Calculations on VPdPt2 [No. 139] with DFT-r2SCAN yield a net moment of 0.00 μB/formula unit.

Calculations on In2Ge3Sb2 [No. 7] with r²SCAN+rVV10 yield a magnetic moment of 0.00 μB/formula unit.